Compound, Space group, Case, Theory, Computed surface band gap [eV]
m-hafnium(IV) oxide, -, "(001) surface plane, top layer O, then O and Hf", DFT (r2SCAN), 4.27
6H-Ru2YBa3O9, -, "(10-10) surface plane, top layer a half layer of Ba2Y2, then O", DFT (r2SCAN), 0.47
barium copper cadmium sulfide (Ba2Cu2Cd2S5), C2/m, "(100) surface plane, top layer Ba, then S", DFT (r2SCAN), 1.35
Ca3PI3, I4132, "(310) surface plane, top layer a half layer of I, then Ca", r2SCAN+rVV10, 2.13
barium calcium tungsten oxide, I4/m, "(001) surface plane, top layer a half layer of Ba, then O", DFT (r2SCAN), 3.34
wolframite indium orthoniobate, -, "(001) surface plane, top layer O, then O and InNb", DFT (r2SCAN), 3.21
Ba2Si3O8, P21/c, "(100) surface, ending in O over Ba", DFT (r2SCAN), 4.39
hexagonal tungsten silicide, P6222, "(10-10) surface plane, top layer a half layer of W, then 2 Si", DFT (r2SCAN), 0.00
Ca5GeSe6, C2/m, "(10-1) surface plane, top layer Ca5GeSe6, then Ca5GeSe6", r2SCAN+rVV10, 2.48
zinc gallium oxide, Imma, "(011) surface plane, top layer a half layer of Zn2Ga, then O", DFT (r2SCAN), 2.08
marcasite-type RuAs2, Pnnm, "(110) surface, ending in As over As and 2 Ru", DFT (r2SCAN), 0.00
NiLa2O3F2, Cccm, "(131) surface plane, top layer OF, then F", r2SCAN+U, 2.83